Computed values

α-Sb2Te3 by vdW-DF3-opt2 → crystallographic density Dx 6.39 g/cm³, energy relative to competing phases -29 meV per atom, density of states at the Fermi energy 0.00 per eV per atom; vs measured: density = 6.5 g/cm³ (300 K)
PtBr4 in I41/a, No. 88 by r2SCAN+rVV10 → crystallographic density Dx 6.01 g/cm³, energy relative to competing phases -59 meV per atom, cohesive energy Ec 2.73 eV atom⁻¹; vs measured: PtBr4 (Pbca): cohesive energy = 2.43 eV per atom (heats of formation)
ScGeS3 in R-3, No. 148 by rev-vdW-DF2 → crystallographic density Dx 3.27 g/cm³
HfMnFeIn in F-43m, No. 216 by r2SCAN meta-GGA → crystallographic density Dx 10.06 g/cm³, energy relative to competing phases 141 meV per atom, cohesive energy Ec 4.22 eV atom⁻¹, density of states at the Fermi energy 0.61 per eV per atom
LiAlC in P63mc, No. 186 by r2SCAN+rVV10 → crystallographic density Dx 2.60 g/cm³, energy relative to competing phases 167 meV per atom, cohesive energy Ec 4.43 eV atom⁻¹
CeIn in P4/mmm, No. 123 by DFT-LDA → crystallographic density Dx 8.81 g/cm³, density of states at the Fermi energy 2.19 per eV per atom
Ag2Cu4SnAu in P3m1, No. 156, m/n superlattice, m = 1, n = 1 by DFT (PBEsol) → crystallographic density Dx 10.59 g/cm³, mean nearest-neighbor separation 2.593 Å, length of lattice vector a 2.874 Å, lattice constant c 17.21 Å, average nearest-neighbor distance around Au (CN = 12) 2.836 Å, average nearest-neighbor distance around Sn (CN = 12) 2.903 Å
AgN2Cl2 in Pnma, No. 62 by DFT (PBEsol) → crystallographic density Dx 2.55 g/cm³
VFeSb in P-3m1, No. 164 by DFT (PBE) → crystallographic density Dx 8.23 g/cm³, energy relative to competing phases 266 meV per atom, cohesive energy Ec 4.27 eV atom⁻¹, density of states at the Fermi energy 0.87 per eV per atom
Cs2MgHgBr6 in Fm-3m by r2SCAN+rVV10 → crystallographic density Dx 4.97 g/cm³, energy relative to competing phases 36 meV per atom, cohesive energy Ec 2.81 eV atom⁻¹
VSbO4 in C2/c by r2SCAN meta-GGA → crystallographic density Dx 4.94 g/cm³, cohesive energy Ec 5.11 eV atom⁻¹; vs measured: VSbO4 (P42/mnm): density = 5.98 g/cm³
Cs4FeO3 in P-1, No. 2 by r2SCAN+rVV10 → crystallographic density Dx 5.10 g/cm³, energy relative to competing phases -16 meV per atom, cohesive energy Ec 3.51 eV atom⁻¹
Tl2Cu2TiSe4 in P42/mcm by r2SCAN meta-GGA → crystallographic density Dx 6.74 g/cm³, energy relative to competing phases -42 meV per atom, cohesive energy Ec 3.70 eV atom⁻¹
VO2 in Pmn21, No. 31 by r2SCAN+U → crystallographic density Dx 4.65 g/cm³, energy relative to competing phases -11 meV per atom; vs measured: VO2 (P21/c): density = 4.65 g/cm³
YPt2Ge2 in P4/nmm, No. 129 by r2SCAN meta-GGA → crystallographic density Dx 11.25 g/cm³, energy relative to competing phases 16 meV per atom, cohesive energy Ec 5.58 eV atom⁻¹, density of states at the Fermi energy 0.52 per eV per atom
CrB-type ZrAl in Cmcm, No. 63 by r2SCAN meta-GGA → crystallographic density Dx 5.00 g/cm³, energy relative to competing phases 22 meV per atom, cohesive energy Ec 5.16 eV atom⁻¹, density of states at the Fermi energy 0.58 per eV per atom; vs measured: density = 5.02 g/cm³ (X-ray density, Guinier X-ray diffraction)
InTeI in P21/c by DFT (PBE) → crystallographic density Dx 4.51 g/cm³, energy relative to competing phases -42 meV per atom, cohesive energy Ec 2.45 eV atom⁻¹; vs measured: density = 5.07 g/cm³ (monoclinic, experimental density, not X-ray)
half-Heusler MgNiSb by DFT (PBEsol) → crystallographic density Dx 6.27 g/cm³, density of states at the Fermi energy 0.48 per eV per atom
La3Ru4I in P-6m2, No. 187 by r2SCAN+rVV10 → crystallographic density Dx 7.54 g/cm³, cohesive energy Ec 5.53 eV atom⁻¹, density of states at the Fermi energy 0.501 per eV per atom
Y2TlGe2 in P4/mbm by r2SCAN meta-GGA → crystallographic density Dx 7.45 g/cm³, energy relative to competing phases 56 meV per atom, cohesive energy Ec 4.34 eV atom⁻¹, density of states at the Fermi energy 0.37 per eV per atom
Ba2CeWO6 in Fm-3m, No. 225 by r2SCAN meta-GGA → crystallographic density Dx 7.37 g/cm³, energy relative to competing phases 63 meV per atom, cohesive energy Ec 6.34 eV atom⁻¹
ScFePd2 in I4/mmm by DFT (PBE) → crystallographic density Dx 8.14 g/cm³, energy relative to competing phases 221 meV per atom, cohesive energy Ec 4.55 eV atom⁻¹, density of states at the Fermi energy 1.00 per eV per atom
Cr2VO7 in P63, No. 173 by r2SCAN+U → crystallographic density Dx 2.81 g/cm³, energy relative to competing phases 14 meV per atom
ReGa4 in Im-3m, No. 229 by r2SCAN meta-GGA → crystallographic density Dx 8.11 g/cm³, cohesive energy Ec 3.92 eV atom⁻¹, density of states at the Fermi energy 0.359 per eV per atom